First-principles data

Q: What does DFT-HSE06 give for MnBeZn2S4 (I-42m)?
A: The maximum site-projected spin moment is 4.456 μ_B and the median photon energy hν for optical transitions is 8.064 eV.

Task: estimate the AM05 result for CrPd6Zn (P4/mmm) (spins up-up-down).
Answer: maximum site-projected spin moment 2.480 μ_B

Task: estimate the HSE06+D3(BJ) result for MnCoO4 (P21).
Answer: maximum site-projected spin moment 2.865 μ_B

Task: estimate the HSE12 result for V2TeSe6 (P-31m) (with the lattice vectors of Sn2TeSe6).
Answer: maximum site-projected spin moment 1.904 μ_B

Q: What does DFT-HSE06 give for CsNdSe2 (R-3m) (with the lattice vectors of CsNdS2)?
A: The maximum site-projected spin moment is 2.994 μ_B.

Task: estimate the SOGGA11 result for CsAuMnTe2 (Cmme) (↑↑ spin arrangement).
Answer: maximum site-projected spin moment 4.253 μ_B

Q: What does PBE+U give for Eu3Fe4Ge4 (Immm)?
A: The maximum site-projected spin moment is 6.700 μ_B.

Q: What does LDA+U give for CsReF6 (R-3m)?
A: The maximum site-projected spin moment is 1.479 μ_B.

Task: estimate the PBEsol+SOC result for CeSI (Pbca).
Answer: maximum site-projected spin moment 0.870 μ_B and maximum absolute local orbital moment 0.961 μ_B

Task: estimate the HSE12 result for Ti2ZrMoS8 (P2/m) (uniaxial strain ∥ [100]: -2.25%).
Answer: maximum site-projected spin moment 1.522 μ_B

Q: What does PBEsol+D3 give for Cu3CdZn2O6 (P3m1) (remark: doubtful)?
A: The maximum site-projected spin moment is 0.017 μ_B.

Task: estimate the MS0 result for C4H12Br4CuN2 (C2/c) (under 9 GPa).
Answer: maximum site-projected spin moment 0.514 μ_B